First-principles data

- BaSrScBiO6 [#146]: r2SCAN meta-GGA conventional cell volume (hexagonal axes) 429.7 Å³, number of atoms in the cell 30, volume per atom 14.32 Å³
- BiTe [P-3m1]: r2SCAN+rVV10 unit cell volume (12 atoms) 419.2 Å³
- PdPt3 [#139]: MACE-MPA-0 (machine-learned potential) cell volume V 124.4 Å³, number of formula units Z 2
- Sr2IrPtCN [#22]: HISS volume of the unit cell 915.0 Å³, number of formula units Z 8
- GeSi2C2Sn [#119]: DFT (PBEsol) cell volume 183.6 Å³, number of formula units Z 2
- TaWS3Se [#8]: rVV10 volume of the conventional unit cell 239.2 Å³, number of atoms in the cell 12
- double perovskite dicesium sodium yttrium hexachloride: r2SCAN+rVV10 unit-cell volume 1205 Å³, number of atoms in the cell 40
- Tl6SI4 [P4/mnc]: r2SCANh cell volume (Z = 2) 857.8 Å³, volume per atom 38.99 Å³
- gallium orthotantalate (GaTaO4) [#65]: r2SCAN meta-GGA volume of the conventional unit cell 130.5 Å³, number of atoms in the cell 12
- Co2Ni2Cu3 [#8]: SevenNet-0 (machine-learned potential) unit-cell volume 157.7 Å³, number of atoms in the cell 14, volume per atom 11.27 Å³
- Li2W4O8I3Br7 [#2]: r2SCAN+rVV10 cell volume 1101 Å³, number of formula units Z 2
- SrGa2Ge2As2 [#166]: r2SCAN+rVV10 volume of the conventional unit cell (hexagonal axes) 496.4 Å³, number of formula units Z 3
- VCrCo6 [#187]: PET-OMat-S (machine-learned potential) volume of the conventional unit cell (8 atoms) 85.97 Å³
- Cd3CoNiO6 [#167]: PBE+U conventional cell volume (hexagonal axes) 830.3 Å³, number of formula units Z 6
- zinc-blende copper monochloride [#216]: vdW-DF3-opt2 unit cell volume (8 atoms) 154.5 Å³, volume per atom 19.31 Å³
- potassium lead chloride (KPb2Cl5) [#14]: RPBE cell volume 1179 Å³, number of atoms in the cell 32, volume per atom 36.85 Å³
- Sn3MgO4 [P4mm]: PBE+D3(BJ) volume of the conventional unit cell (Z = 1) 138.1 Å³
- CdMg4S2Se3 [#119]: HSE06 hybrid DFT cell volume V 505.1 Å³, number of atoms in the cell 20
- Hf2TiGeO8 [#65]: PET-MAD-S 1.6 (machine-learned potential) cell volume 268.4 Å³, number of formula units Z 2
- La2NiAu [Pmn21]: r2SCAN meta-GGA cell volume (Z = 2) 203.0 Å³
- titanium(III) phosphide (TiP) [#194]: DFT (PBE) unit cell volume (Z = 4) 124.0 Å³
- CaPd2SbH [Cmcm]: r2SCAN meta-GGA unit-cell volume 349.8 Å³, number of formula units Z 4
- Sr2HfTiO6 [#87]: r2SCAN meta-GGA unit-cell volume 255.5 Å³, number of formula units Z 2, volume per atom 12.77 Å³
- InCl3 [C2/m]: r2SCAN+rVV10 unit cell volume 420.8 Å³, number of formula units Z 4
- RaMg2SeS2 [#71]: r2SCAN meta-GGA unit cell volume (12 atoms) 300.0 Å³
- Ca4Po3Te [#221]: r2SCAN meta-GGA conventional cell volume (8 atoms) 274.5 Å³
- SrPb3O4 [I4mm]: rVV10 conventional cell volume 318.4 Å³, number of atoms in the cell 16
- Mg6Si2N [#225]: r2SCAN meta-GGA unit-cell volume 605.5 Å³, number of formula units Z 4, volume per atom 16.82 Å³
- Al2Si2O7 [#15]: HSE06 hybrid DFT volume of the unit cell 464.2 Å³, number of atoms in the cell 44
- In2Ga2PAs3 [#156]: r2SCAN meta-GGA unit cell volume (8 atoms) 199.4 Å³
- Sc2O [#164]: DFT (PBEsol) cell volume V (Z = 1) 45.67 Å³
- VFe2 [#139]: DFT (PBEsol) (remark: doubtful) cell volume (6 atoms) 68.57 Å³